Computed values

Compound; Space group; System; Functional; Result
CaY2Ru; P4/mmm; -; r²SCAN; resistivity at 300 K 12.6 μΩ cm
tetragonal MgNb2B2; No. 127; -; r²SCAN; bulk modulus 181 GPa
rhombohedral Ba2SSe; No. 166; -1.6% uniaxial strain along [0001]; GGA-PBEsol; "energy relative to the unstrained cell 1.231 meV/atom; uniaxial stress, positive in tension -0.692 GPa"
Na3LiCe3S8; R-3m; -; r²SCAN; "energy above hull 80 meV/atom; cohesive energy 4.46 eV/atom; density 3.42 g/cm³"
tetragonal Ca4PS2Cl; No. 139; -; r²SCAN; "mean Bader charge (Ca) 1.50 e; mean Bader charge (P) -2.02 e; mean Bader charge (S) -1.54 e; mean Bader charge (Cl) -0.89 e"
monoclinic Tl3CuMn2Cl9; No. 12; -; r2SCAN+U; distance to the next valence band of its spin 0.23 eV
tetragonal Hf2ZrSi2; No. 127; -; r²SCAN; volume 18.2 Å³/atom
monoclinic Mn3SiS2F6; No. 5; at 300 K; r2SCAN+U; "lattice thermal conductivity (a) 1.1 W/(m K); lattice thermal conductivity (b) 1.0 W/(m K); lattice thermal conductivity (c) 1.8 W/(m K)"